First-principles data

According to DFT-PBEsol, sodium thioarsenate (space group P-42₁c) has a unit cell volume (Z = 2) of 343.7 Å³. At the DFT (r2SCAN) level, lanthanum triiodide (space group Fddd) shows a unit cell volume of 3370 Å³, a number of atoms in the cell of 64 and a volume per atom of 52.65 Å³. At the SevenNet-l3i5 (machine-learned potential) level, Zn₃PbS₄ (space group Pm-3m) shows a unit cell volume (8 atoms) of 156.6 Å³. According to DFT (r2SCAN), LaTi₂NiPd (space group I4mm) has a unit cell volume of 194.8 Å³, a number of formula units Z of 2 and a volume per atom of 19.48 Å³. At the DFT (r2SCAN) level, MnPd3 (space group Fm-3m) shows a unit cell volume (Z = 4) of 241.3 Å³. At the vdW-DF2 level, chalcopyrite copper gallium telluride (space group I-42d) shows a unit cell volume of 501.9 Å³, a number of atoms in the cell of 16 and a volume per atom of 31.37 Å³. According to r2SCAN+SOC, TiSF₂ (space group P4/mmm) has a unit cell volume of 69.96 Å³, a number of atoms in the cell of 4 and a volume per atom of 17.49 Å³. At the r2SCAN+rVV10 level, TiSn2O4 (space group P21/c) shows a unit cell volume of 212.8 Å³ and a number of formula units Z of 2. According to DFT-PBEsol, InAlGa₂O₆ (space group Cm) has a unit cell volume of 214.7 Å³ and a number of formula units Z of 2. At the DFT-PBE level, CdHgSe₂ (space group Pmn2₁) shows a unit cell volume of 241.8 Å³, a number of atoms in the cell of 8 and a volume per atom of 30.22 Å³. According to DFT (r2SCAN), Ag₄(SO₄)Te (space group P2₁3) has a unit cell volume (Z = 4) of 668.0 Å³. According to SevenNet-l3i5 (machine-learned potential), Co₅Cu₂ (space group R-3m) has a unit cell volume (hexagonal axes, Z = 3) of 235.6 Å³ and a volume per atom of 11.22 Å³. At the DFT (r2SCAN) level, KNaO (space group P4/nmm) shows a unit cell volume of 97.14 Å³ and a number of atoms in the cell of 6. At the SevenNet-l3i5 (machine-learned potential) level, TiIrCoAl (space group F-43m) shows a unit cell volume of 218.5 Å³ and a number of atoms in the cell of 16. According to r2SCAN+U, LiNiMnO₄ (space group Imma) has a unit cell volume of 268.0 Å³ and a number of atoms in the cell of 28. At the DFT (r2SCAN) level, CsCl-type plutonium monosulfide shows a unit cell volume (Z = 1) of 41.38 Å³ and a volume per atom of 20.69 Å³. According to SevenNet-0 (machine-learned potential), Pd3AuZn (space group C2/c) has a unit cell volume (Z = 4) of 313.3 Å³. According to DFT (LDA), PdHg₂ (space group P4/mmm) has a unit cell volume of 62.70 Å³ and a number of formula units Z of 1. According to PBE+U, Sr₃Mg₂Eu₂P₆ (space group Pbam) has a unit cell volume of 680.2 Å³ and a number of formula units Z of 2. According to GAM, Sn2HgSeTe2 (space group I4/mmm) has a unit cell volume of 425.4 Å³ and a number of formula units Z of 2. According to optPBE-vdW, Ir₂I₅Br (space group Cm) has a unit cell volume of 539.2 Å³ and a number of formula units Z of 2. At the r2SCAN+U level, Li₂CoAlO₄ (space group P4₁22) shows a unit cell volume of 252.8 Å³ and a number of formula units Z of 4. At the DFT (r2SCAN) level, Ag₂MnSi (space group Fm-3m) shows a unit cell volume (16 atoms) of 257.6 Å³ and a volume per atom of 16.10 Å³. At the DFT-PBEsol level, SrMg5 (space group F-43m) shows a unit cell volume (24 atoms) of 642.9 Å³.